Calculated properties

Formula  Symmetry  System  Functional  Magnetization M [μ_B/atom]
Mn3Zr3Ge2Si (10-10) surface  P-62m  11.3 Å slab  HSEsol  1.0
SnCr6Ti6Ge5  P-62m  -  r2SCAN  0.6